{"compound": "CuGa5Te8", "space_group": "P-42m", "method": "hybrid DFT (HSE06)", "calculated band gap [eV]": 1.00}
{"compound": "TiPt3S4Se4", "space_group": "P3m1", "system": "at 1 GPa", "method": "HSE06+D3(BJ)", "calculated band gap [eV]": 0.00}
{"compound": "YCd4O(BO3)3", "space_group": "Cm", "system": "on the r2SCAN structure", "method": "G0W0 from r2SCAN, plus r2SCAN's shift by spin-orbit coupling", "calculated band gap [eV]": 4.35}
{"compound": "Ba2LaAg5S6", "space_group": "C2/m", "method": "hybrid DFT (HSE06)", "calculated band gap [eV]": 2.25}
{"compound": "Ba3Lu2O7", "space_group": "I4/mmm", "system": "+2% biaxial strain in the (110) plane", "method": "hybrid DFT (HSE06)", "calculated band gap [eV]": 0.00}
{"compound": "Cs2Cu3TiF12", "space_group": "P2_1/c", "method": "hybrid DFT (HSE06)", "calculated band gap [eV]": 4.92}
{"compound": "ordered PbTe0.8Se0.2", "space_group": "I4/mmm", "method": "hybrid DFT (HSE06)", "calculated band gap [eV]": 0.86}
{"compound": "Cs2AgVS4", "space_group": "Fddd", "system": "on the r2SCAN+rVV10 structure", "method": "PBEsol with its own U and V", "calculated band gap [eV]": 1.84}
{"compound": "Sr20Ta8O39", "space_group": "P1", "method": "DFT (r2SCAN)", "calculated band gap [eV]": 0.00}
{"compound": "TeSe2", "space_group": "R-3m", "system": "sheet, 3 layers", "method": "rev-vdW-DF2", "calculated band gap [eV]": 0.22}
{"compound": "YFe2CP", "space_group": "Cmcm", "method": "hybrid DFT (HSE06)", "calculated band gap [eV]": 0.00}
{"compound": "RbBeSb", "space_group": "P-6m2", "method": "hybrid DFT (HSE06)", "calculated band gap [eV]": 1.35}